Simulation summary

1. barium metasilicate [Pnma]: DFT-PBE magnetic moment 0.00 μB per formula unit
2. Ac<sub>2</sub>Br<sub>5</sub>Cl [Amm2]: r2SCAN+rVV10 total magnetic moment 0.00 μB per formula unit
3. TiRuO<sub>4</sub> [Cmmm]: DFT-PBE (remark: other calculations of this phase find no net moment) total spin moment per formula unit 1.35 μB
4. monoclinic lanthanum orthotantalate: DFT-r2SCAN net magnetic moment 0.00 μB/formula unit
5. Na3WN3 [Cc]: r2SCAN+rVV10 magnetic moment 0.00 μB/formula unit
6. PdMg<sub>9</sub>Si<sub>10</sub>P<sub>20</sub> [P1]: DFT-r2SCAN magnetic moment 0.00 μB/formula unit
7. Fe<sub>2</sub>UGe<sub>2</sub> [I4/mmm]: BEEF-vdW (remark: doubtful: the cell isn't fully relaxed) magnetic moment 1.43 μB/formula unit
8. Be<sub>2</sub>W [P6/mmm]: DFT-r2SCAN total magnetic moment 0.00 μB/formula unit
9. V<sub>3</sub>NiS<sub>6</sub> [P-1]: DFT-r2SCAN total magnetic moment 3.0 μB/formula unit
10. TiNiSi-type SnPtLa [Pnma]: DFT-r2SCAN total moment μ<sub>tot</sub> 0.00 μB per formula unit
11. V<sub>5</sub>Se<sub>2</sub> [I4/mmm]: r2SCAN+rVV10 net moment per formula unit 0.23 μB
12. caesium arsenide [Fm-3m]: r2SCAN+rVV10 magnetic moment 0.00 μB per formula unit
13. RuLa<sub>2</sub>LiO<sub>6</sub> [C2/m]: TASK (remark: not the ground state) total spin moment per formula unit 3.0 μB
14. AlLuCaO<sub>4</sub> [I4mm]: DFT-r2SCAN magnetic moment 0.00 μB/formula unit
15. PdAl2O4H [P63/mmc]: DFT-r2SCAN (remark: the magnetic order is undecided) total moment μ<sub>tot</sub> 0.00 μB per formula unit
16. CdCl2-type CoCl2 [R-3m]: PBE0 (remark: in its own antiferromagnetic order) magnetic moment per formula unit 0.00 μB